Calculated properties

crystal & space group & theory & result \\
\hline
RbNa2BO3 & Pmmn & r2SCAN meta-GGA & electron effective mass m$_e$* along the b direction 0.38 mₑ; electron effective mass m$_e$* along the c direction 0.51 mₑ; m$_e$*[100] 0.55 mₑ \\
CsAgTc$_2$O$_8$ & C2/m, #12 & r2SCAN meta-GGA & electron effective mass m$_e$* along the b direction 3.9 mₑ; m$_e$* (7° from [100]) 4.0 mₑ; electron m* at 7° relative to the a–b plane normal 7.8 mₑ \\
MnSn$_5$Se$_6$ & C2/m, #12 & r2SCAN+rVV10 & effective mass of electrons at an angle of 20° to the normal of the (100) plane 0.17 mₑ; effective electron mass at 20° to the c direction 0.20 mₑ; electron effective mass m$_e$* along the b direction 0.32 mₑ \\
Ca8In2SiN4 & Ibam & r2SCAN meta-GGA & electron effective mass m$_e$* along the b direction 0.80 mₑ; electron effective mass m$_e$* along the c direction 0.98 mₑ; m$_e$*[100] 1.1 mₑ \\
TiCl$_2$F & Immm, #71 & r2SCAN+U+rVV10 & electron effective mass m$_e$* along the b direction 1.3 mₑ; m$_e$*[100] 1.8 mₑ \\
SrLaMnTiO$_6$ & Pc, #7 & r2SCAN+U & electron effective mass m$_e$* along the b direction 0.96 mₑ; m$_e$* (4° from [100]) 0.99 mₑ; electron m* at 4° relative to the a–b plane normal 1.3 mₑ \\
MgSc$_2$F$_8$ & C2/m, #12 & r2SCAN meta-GGA & effective electron mass at 4° to the c direction 5.2 mₑ; electron effective mass m$_e$* along the b direction 8.1 mₑ; effective mass of electrons at an angle of 4° to the normal of the (100) plane 11 mₑ \\
Sr$_3$Mn$_2$TaO$_9$ & P$\bar{3}$m1, #164 & r2SCAN+U & ab-plane effective electron mass 0.89 mₑ; electron effective mass m$_e$* along the c direction 1.3 mₑ \\